PbBi2Te4 on MoTe2; r²SCAN+rVV10 (remark: unreliable, as it has next to no gap); binding energy between the layers 15.25 meV Å⁻²; vdW gap width 3.821 angstrom; interfacial dipole 0.093 eV
InAsS3 in Pnma, S_i, under the most favorable growth conditions for the defect; r²SCAN+rVV10 with HSE06 band edges (remark: further charges may be stable); formation energy with the Fermi level at midgap 0.75 eV
InAlBP3 in Cm, using the InAlBAs3 cell parameters; HSE06; calculated E_gap 1.41 eV
(100)-oriented NaCaClBr2 surface in Cmcm, 8.2 Å thick layer; HSEsol; calculated E_g (direct) 4.661 eV
CaTiF6 in Fm-3m, (111) surface, ending in half a plane of Ca over 3 F; r2SCAN; E_surf 0.42 J/m²
Al4C2SeS in I-4; r2SCAN; mean polar LO phonon energy 69 meV
Ca5PuTe6 in C2/m; r²SCAN+rVV10; plutonium site moment 5.42 μB
Mn2SnSiO6 in Pm; r²SCAN+U+rVV10; ρ_calc 4.97 g/cm^3; formation energy with respect to competing phases 48 meV atom⁻¹
V6MoCr5 in Cmmm; r2SCAN; calculated E_gap 0.00 eV
LiSr2AgP2 in Pmma; PET-OMat-S (machine-learned potential); cell volume per atom 23.1 Å3/atom
BSb in F-43m, on the r2SCAN structure; HISS; calculated E_gap 1.45 eV
MoSn3Se8, isolated sheet; PBEsol+SOC (remark: not the ground state); density of states within about 0.2 eV of the Fermi energy 0.368 states/eV per atom; largest local spin magnetic moment μ_spin 0.610 μB; maximum absolute m_orb over all atomic sites 0.013 μB
ScZr5C6 in C2/m; r2SCAN; σ_abs/V for a small spherical nanoparticle in water at λ = 400–700 nm 21 μm²/μm³; σ_abs/V for a small spherical nanoparticle in water at λ = 700–1350 nm 7.2 μm²/μm³
amorphous C39H34Si27 at 1.795 g/cm³; r2SCAN (remark: a learned potential made the glass); static relative permittivity 6.058
Ba8PdAu2In in P2/m; r2SCAN; Drude plasma frequency 1.78 eV; √⟨v_F²⟩ 2.51 ×10⁵ m/s; product of resistivity and mean free path 41.8 ×10⁻¹⁶ Ω m²; min. plasma freq. 1.72 eV; maximum plasma frequency 1.88 eV; ρλ along the most favorable axis 38.0 ×10⁻¹⁶ Ω m²
Y3AlGe3 in Cmcm; r2SCAN; elastic stiffness constant C44 39.0 GPa; elastic stiffness constant C55 69.7 GPa; elastic stiffness constant C66 62.2 GPa
RbNaS in P4/nmm, p-type carriers; r²SCAN with spin–orbit coupling; Seebeck coefficient at 600 K and a carrier concentration of 1e+18 cm⁻³ 761 uV/K; Seebeck coefficient at 600 K and a carrier concentration of 1e+19 cm⁻³ 563 uV/K; Seebeck coefficient at 600 K and a carrier concentration of 1e+20 cm⁻³ 368 uV/K; Seebeck coefficient at 600 K and a carrier concentration of 1e+21 cm⁻³ 194 uV/K
Mo2CrIr5 in Amm2; r2SCAN; calculated band-gap energy (incl. SOC) 0.00 eV
La2Cu5Al12 in R-3m; r2SCAN; principal component of the electric field gradient at the lanthanum site -2.00 ×10²¹ V/m²; electric field gradient asymmetry η at the lanthanum nucleus 0.00; size of the La NMR quadrupolar coupling C_Q 9.95 MHz; highest pure quadrupole resonance frequency of lanthanum 2.13 MHz
KNaZrF6 in P-31c; r2SCAN; energy above the hull (EAH) 39 meV atom⁻¹; energy of cohesion 5.06 eV atom⁻¹; ρ_calc 2.81 g/cm^3
tetragonal perovskite SrHfO3, ε_[110] = +0.75%, uniaxial; HSE06+BSE; E_b^exc of the direct-exciton ground state 0.539 eV; 589 nm refractive index with excitonic contributions included 2.132
K2Sn2Si2O7 in P-3m1, temperature: 600 K; r2SCAN; median free path of the heat carriers 8.7 nm; median group velocity of heat-carrying phonons 2.8 km/s; median τ of heat-carrying phonons 3.3 ps
(101)-oriented In2IrO6 surface in P42/mnm, terminated by InO over O; r2SCAN; vertical relaxation of surface indium (negative towards the centre of the slab) -0.33 angstrom; vertical relaxation of surface oxygen (negative towards the centre of the slab) -0.02 angstrom
Y2ScRhGa3Sn2 in Amm2; r2SCAN; average net Bader charge per Y atom 1.60 e; average net Bader charge per Sc atom 1.49 e; average net Bader charge per Rh atom -1.35 e; average net Bader charge per Ga atom -0.18 e; average net Bader charge per Sn atom -1.41 e